compound	symmetry	method	remark	result
HgZnCdSe3	Cc	BEEF-vdW	-	volume of the unit cell 686.2 Å³; number of formula units Z 4
Zn4CdS2Te3	Cm	DFT-HSE06	-	cell volume 525.0 Å³; number of formula units Z 2
Be4FeSi	F-43m	B1WC	-	cell volume (Z = 4) 193.0 Å³; volume per atom 8.040 Å³
Ba2CrOsO6	Fm-3m	DFT-PBE	-	unit cell volume 512.8 Å³; number of atoms in the cell 40
VSi	Cmmm	MACE-MPA-0 (machine-learned potential)	-	unit-cell volume (Z = 2) 51.99 Å³
Cu2ZnHfO4	P-3m1	DFT-PBE	-	conventional cell volume (8 atoms) 104.5 Å³
PbSnSSe	Pmm2	optB86b-vdW	-	unit cell volume (Z = 1) 109.4 Å³; volume per atom 27.35 Å³
GaAl5N5As	Cm	OFR2	-	cell volume 291.4 Å³; number of formula units Z 2
K2NiBr5	I4mm	DFT-r2SCAN	-	cell volume 516.3 Å³; number of formula units Z 2; volume per atom 32.27 Å³
SrCaAg2P2	P-3m1	AM05	-	unit cell volume 128.4 Å³; number of atoms in the cell 6
TlRbSn2O3	R-3m	DFT-r2SCAN	-	cell volume V (hexagonal axes, 21 atoms) 475.6 Å³
Hf2RuAl3	P63/mmc	SevenNet-0 (machine-learned potential)	-	conventional cell volume (12 atoms) 201.9 Å³; volume per atom 16.82 Å³
Zr3Rh	Pm-3n	AM05	-	cell volume (Z = 2) 153.9 Å³; volume per atom 19.23 Å³
TaMoS4	Cm	rVV10	-	unit cell volume (Z = 2) 229.7 Å³
SrLuAuS3	Cmcm	DFT-PBEsol	-	volume of the conventional unit cell (Z = 4) 513.4 Å³
SnSi3	P-4m2	optB88-vdW	-	volume of the unit cell 97.93 Å³; number of atoms in the cell 4; volume per atom 24.48 Å³
AgSc2AsSe2	I-4m2	DFT-HSE06	-	conventional cell volume 336.2 Å³; number of formula units Z 2
CsRbAuP	Ama2	PET-OMat-S+D3(BJ) (machine-learned potential)	-	unit cell volume (16 atoms) 517.9 Å³
Zr4SiCdC2	P-6m2	PET-MAD-S 1.6 (machine-learned potential)	-	volume of the conventional unit cell (8 atoms) 138.5 Å³
HfZrO4	Pc	SevenNet-l3i5 (machine-learned potential)	-	volume of the conventional unit cell (12 atoms) 143.6 Å³
AgCuO	P4322	DFT-PBEsol	-	cell volume V (12 atoms) 179.8 Å³
Ti2Fe3Ga	P63/mmc	DFT-r2SCAN	-	unit cell volume 161.8 Å³; number of formula units Z 2; volume per atom 13.48 Å³
C18H24N2O4	P-1	r2SCAN+rVV10	-	conventional cell volume 408.0 Å³; number of formula units Z 1
Ti3Nb3Pt2	Pmm2	SOGGA	-	unit cell volume (Z = 1) 128.3 Å³
Cs5RbPtTe2	Pnma	r2SCAN+rVV10	-	volume of the unit cell (Z = 4) 1635 Å³; volume per atom 45.42 Å³
CrWPt6	P-6m2	DFT-r2SCAN	-	cell volume (Z = 1) 120.8 Å³
PdHF6	C2/m	r2SCAN+D3(BJ)	doubtful	volume of the conventional unit cell 184.3 Å³; number of atoms in the cell 16
CsCuC2	P4/mmm	PET-OMat-S (machine-learned potential)	-	unit cell volume 115.3 Å³; number of atoms in the cell 4
Cd4HgS4Te	I-4m2	r2SCAN+D3(BJ)-ATM	-	unit cell volume (20 atoms) 539.1 Å³
ScHfO3F	P21/c	DFT-r2SCAN	-	unit-cell volume 275.3 Å³; number of atoms in the cell 24
Sr2SnNbO6	P4/mmm	DFT-PBE	-	cell volume V (Z = 1) 139.6 Å³; volume per atom 13.96 Å³
InAl2P2N	I-4m2	DFT (LDA)	-	volume of the conventional unit cell 206.9 Å³; number of atoms in the cell 12